{"formula": "CaSnO3", "sg": "Imma", "xc": "r2SCAN", "electron effective mass along [100] [mₑ]": 0.34, "electron mass parallel to the b-axis [mₑ]": 0.38, "c-axis electron effective mass [mₑ]": 0.46}